Simulation summary

monoclinic BeHg3S2Te2 (space group Cm) by HSE12+SOC -> unit-cell volume (Z = 2) 429.0 Å³, volume per atom 26.81 Å³
Hf6AlN (space group R-3) by PET-OMAD-S (machine-learned potential) -> volume of the conventional unit cell (hexagonal axes) 449.3 Å³, number of atoms in the cell 24
monoclinic LaNbO4 (lanthanum niobium oxide) (space group C2/m) by MACE-MPA-0 (machine-learned potential) -> unit cell volume 412.9 Å³, number of atoms in the cell 24, volume per atom 17.20 Å³
tetragonal Th3S2 (thorium sulfide) (space group I4/mmm) by GGA-PBE -> cell volume V (10 atoms) 264.0 Å³